AgGaSnSe4 (I-4) by r²SCAN => E$_{form}$ -0.5 eV/atom